Simulation summary

brownmillerite Ca2FeGaO5 (calculated at 600 K) was studied in r2SCAN+U, where its frequency below which heat is carried (50%) equals 64 cm-1 and its frequency below which heat is carried (90%) equals 338 cm-1.